Simulation summary

Formula & Space group & Method & Result \\
\hline
NaTlNiF$_6$ & P$\bar{3}$1c & r2SCAN+U & average QTAIM atomic volume of Na 8.4 Å³; average QTAIM atomic volume of Tl 15.6 Å³; average QTAIM atomic volume of Ni 8.8 Å³; average QTAIM atomic volume of F 15.2 Å³ \\
Ba$_2$MgAg$_3$Bi$_4$ & P$\bar{4}$m2 & r2SCAN+rVV10 & average QTAIM atomic volume of Ba 29.6 Å³; average QTAIM atomic volume of Mg 8.4 Å³; average QTAIM atomic volume of Ag 24.6 Å³; average QTAIM atomic volume of Bi 38.1 Å³ \\
RbHf$_2$Br$_9$ & P2/c & r2SCAN+rVV10 & average QTAIM atomic volume of Rb 30.5 Å³; average QTAIM atomic volume of Hf 12.6 Å³; average QTAIM atomic volume of Br 36.9 Å³ \\
Li2BaMg(PO4)2 & P-3 & DFT-r2SCAN & average QTAIM atomic volume of Li 3.1 Å³; average QTAIM atomic volume of Ba 21.3 Å³; average QTAIM atomic volume of Mg 4.8 Å³; average QTAIM atomic volume of P 2.8 Å³; average QTAIM atomic volume of O 14.7 Å³ \\
Sr2CaSi2 & Immm & DFT-r2SCAN & average QTAIM atomic volume of Sr 22.0 Å³; average QTAIM atomic volume of Ca 17.7 Å³; average QTAIM atomic volume of Si 42.6 Å³ \\
Rb$_6$ReP$_4$ & P6$_3$mc & r2SCAN+rVV10 & average QTAIM atomic volume of Rb 32.7 Å³; average QTAIM atomic volume of Re 19.7 Å³; average QTAIM atomic volume of P 40.2 Å³ \\
Sr$_5$Zn$_2$Bi & I4/mcm & DFT-r2SCAN & average QTAIM atomic volume of Sr 26.2 Å³; average QTAIM atomic volume of Zn 45.1 Å³; average QTAIM atomic volume of Bi 66.6 Å³ \\
elemental selenium & C222$_1$ & r2SCAN+rVV10 & average QTAIM atomic volume of Se 29.2 Å³ \\
C$_{10}$H$_{12}$Cl$_2$CuN$_4$O$_2$ & P$\bar{1}$ & r2SCAN+rVV10 & average QTAIM atomic volume of Cu 11.0 Å³; average QTAIM atomic volume of C 10.0 Å³; average QTAIM atomic volume of O 17.6 Å³; average QTAIM atomic volume of N 12.7 Å³; average QTAIM atomic volume of H 4.7 Å³; average QTAIM atomic volume of Cl 32.1 Å³ \\
Li6NiBr8 & Fm-3m & r2SCAN+U & average QTAIM atomic volume of Li 3.9 Å³; average QTAIM atomic volume of Ni 11.3 Å³; average QTAIM atomic volume of Br 36.1 Å³ \\
UAl2Si & P4/mmm & DFT-r2SCAN & average QTAIM atomic volume of U 21.6 Å³; average QTAIM atomic volume of Al 15.1 Å³; average QTAIM atomic volume of Si 21.4 Å³ \\
CoInTeO6 & P312 & r2SCAN+U & average QTAIM atomic volume of Co 7.1 Å³; average QTAIM atomic volume of In 11.7 Å³; average QTAIM atomic volume of Te 8.4 Å³; average QTAIM atomic volume of O 12.0 Å³ \\